Calculated properties

At the r2SCAN level, the Mössbauer hyperfine parameters of 193Ir in RuIr₅B₄ (#12) shows an average isomer shift relative to Ir metal of 0.01 mm/s.
According to r2SCAN, the 193Ir Mössbauer spectrum of NiIr3 (Pmmm) has an average isomer shift relative to Ir metal of 0.35 mm/s.
At the r2SCAN level, the Mössbauer hyperfine parameters of 193Ir in Ca₄Ir₈P₇ (#11) shows an average isomer shift relative to Ir metal of -0.13 mm/s.
According to r2SCAN, the Mössbauer hyperfine parameters of 193Ir in TiIrO₄ (#7) has an average isomer shift relative to Ir metal of -1.07 mm/s.